Simulation summary

Task: estimate the r²SCAN+U result for the 2p3/2 core orbital of vanadium in vanadium dioxide(B) (space group C2/m, No. 12).
Answer: binding energy with respect to EF 515.68 eV

Q: What does r2SCAN give for the S 2p core level of Cu3SbS4 (space group Pmn21) (reference: 2H-TaS2, in space group 194)?
A: The binding energy with respect to EF is 162.06 eV, the BE shift is 1.25 eV, the core-level binding energy shift due to initial-state effects is 1.38 eV and the final-state relaxation component of ΔBE is -0.13 eV.

Task: estimate the r2SCAN result for the 2p core orbital of nickel in ordered NiGe0.25Si0.75 (space group P21/m, No. 11) (reference: NiAl, in space group 221).
Answer: binding energy with respect to EF 853.47 eV, BE shift 0.67 eV, core-level binding energy shift due to initial-state effects 0.65 eV and final-state relaxation component of ΔBE 0.03 eV

Task: estimate the r2SCAN result for the 1s core orbital of boron in Ta3B4 (space group Immm, No. 71) (reference: ZrB2, in space group 191).
Answer: binding energy with respect to EF 188.59 eV, BE shift 0.69 eV, core-level binding energy shift due to initial-state effects 0.79 eV and final-state relaxation component of ΔBE -0.09 eV

Task: estimate the HSE06 result for the 2p3/2 core orbital of magnesium in hcp magnesium (space group P63/mmc, No. 194).
Answer: binding energy with respect to EF 49.65 eV

Q: What does r2SCAN give for the 2p core orbital of calcium in BaCaAl (space group I4mm, No. 107) (reference: calcium, in space group 225)?
A: The binding energy with respect to EF is 345.85 eV, the BE shift is -0.35 eV, the core-level binding energy shift due to initial-state effects is -0.47 eV and the final-state relaxation component of ΔBE is 0.12 eV.

Task: estimate the r2SCAN result for the 2p core orbital of vanadium in B19 VPt (space group Pmma, No. 51) (reference: vanadium, in space group 229).
Answer: binding energy with respect to EF 512.25 eV, BE shift 0.15 eV, core-level binding energy shift due to initial-state effects 0.55 eV and final-state relaxation component of ΔBE -0.40 eV

Q: What does HSE06 give for the La 3d5/2 core level of LaPdGa6 (space group P4/mmm)?
A: The binding energy with respect to EF is 826.81 eV.

Q: What does r2SCAN give for the 3d core orbital of molybdenum in TaMoN (space group P4/nmm, No. 129) (reference: molybdenum, in space group 229)?
A: The binding energy with respect to EF is 227.63 eV, the BE shift is -0.27 eV, the core-level binding energy shift due to initial-state effects is -0.34 eV and the final-state relaxation component of ΔBE is 0.07 eV.

Task: estimate the r2SCAN result for the 2p core orbital of silicon in Heusler Co2FeSi (reference: silicon, in space group 227).
Answer: binding energy with respect to EF 99.80 eV, BE shift 1.01 eV, core-level binding energy shift due to initial-state effects 1.20 eV and final-state relaxation component of ΔBE -0.19 eV

Task: estimate the r2SCAN result for the 3d core orbital of niobium in Nb5Se4 (space group I4/m, No. 87) (reference: niobium, in space group 229).
Answer: binding energy with respect to EF 203.46 eV, BE shift 1.16 eV, core-level binding energy shift due to initial-state effects 1.29 eV and final-state relaxation component of ΔBE -0.12 eV

Q: What does r2SCAN give for the Al 2p core level of L12 ScAl3 (space group Pm-3m) (reference: aluminium, in space group 225)?
A: The binding energy with respect to EF is 72.39 eV, the BE shift is -0.31 eV, the core-level binding energy shift due to initial-state effects is -0.32 eV and the final-state relaxation component of ΔBE is 0.02 eV.